Calculated properties

Na2MnF6 in Fm-3m
functional: PBE0
remark: another spin order may be lower
total magnetic moment: 3.00 μB/formula unit

V₃Ni₂Si₃ in Cmcm, no. 63
functional: PBE
total magnetic moment: 0.00 μB/formula unit

Er₄Pt₃ in R3̄m, no. 166
functional: r2SCAN
remark: 4f moments left out
total magnetic moment: 0.00 μB/formula unit

CdB₂O₄ in C2/c, no. 15
functional: r²SCAN+rVV10
total magnetic moment: 0.00 μB/formula unit

MgGeTe₂ in P3m1, no. 156
functional: r²SCANh
total magnetic moment: 0.00 μB/formula unit

CrNb₂Te₄ in C2/m, no. 12
functional: r2SCAN
total magnetic moment: 0.00 μB/formula unit

HoMnO3 in P63cm
functional: PBE+D3
remark: in its own antiferromagnetic order; 4f moments left out
total magnetic moment: 0.00 μB/formula unit

Ca₂AgO₃ in Immm, no. 71
functional: r2SCAN
total magnetic moment: 0.00 μB/formula unit

Be₂GeSiN₄ in I4̄, no. 82
functional: r²SCANh
total magnetic moment: 0.00 μB/formula unit

LuTa₂N₂ in R3̄m, no. 166
functional: r2SCAN
total magnetic moment: 0.00 μB/formula unit

In₁₃N₈ in R3m, no. 160
functional: r²SCAN+rVV10
total magnetic moment: 0.00 μB/formula unit

Mg₅TeO₆(TeO₃)₂ in P1, no. 1
functional: r²SCAN+rVV10
total magnetic moment: 0.00 μB/formula unit

Ca2RhH5 in P4/mmm
functional: r2SCAN
total magnetic moment: 0.66 μB/formula unit

IrBe₃ in I4/mmm, no. 139
functional: r2SCAN
total magnetic moment: 0.00 μB/formula unit

Zr₄Nb₄Ni in C2/m, no. 12
functional: r2SCAN
total magnetic moment: 0.00 μB/formula unit

HfWV₂O₈ in P2, no. 3
functional: HSE03
remark: another spin order may be lower
total magnetic moment: 4.00 μB/formula unit

Ni4VO4(PO4)F2 in P21
functional: r²SCAN+U
total magnetic moment: 0.00 μB/formula unit

Co₃Pt₅ in P4/mmm, no. 123
functional: HSE12s
total magnetic moment: 8.27 μB/formula unit

Na₂FeO₃ in P1, no. 1
functional: r²SCAN+U
total magnetic moment: 1.33 μB/formula unit

Co5Al4Ge in P4/mmm
functional: HSE06
remark: other calculations of this phase find no net moment
total magnetic moment: 2.64 μB/formula unit

Ti₄IrPd₃ in P4/mmm, no. 123
functional: r2SCAN
total magnetic moment: 0.00 μB/formula unit

La₁₀Bi₈O₂₇ in P1, no. 1
functional: HSE06
total magnetic moment: 0.00 μB/formula unit

Hf2TaGe2 in P4/mbm
functional: r2SCAN
total magnetic moment: 0.00 μB/formula unit

MnTi₇O₈(SO₄)₈ in P1, no. 1
functional: r2SCAN
remark: the magnetic order is undecided
total magnetic moment: 3.00 μB/formula unit

Y₁₅Ag₁₆SbSe₃₂ in P1, no. 1
functional: HSE06
total magnetic moment: 0.00 μB/formula unit

Ga₂Ge₃N₄ in P1̄, no. 2
functional: r2SCAN
total magnetic moment: 0.00 μB/formula unit

Ag₂HgSnS₄ in I4̄, no. 82
functional: r²SCAN+rVV10
total magnetic moment: 0.00 μB/formula unit

Ba₂ZnSb in Amm2, no. 38
functional: r²SCAN+rVV10
total magnetic moment: 0.67 μB/formula unit

SmCo₂Si₂ in I4/mmm, no. 139
functional: PBEsol+SOC
remark: other calculations of this phase find no net moment
total magnetic moment: 5.61 μB/formula unit

Y247 (Ba₄Y₂Cu₇O₁₅)
functional: r2SCAN
total magnetic moment: 0.00 μB/formula unit

Na₂Tl₃Cd₂Te₅ in C2/m, no. 12
functional: r²SCAN+rVV10
total magnetic moment: 0.00 μB/formula unit

Cs3Ba2W2O8(AsO4) in P-1
functional: r²SCAN0
total magnetic moment: 0.00 μB/formula unit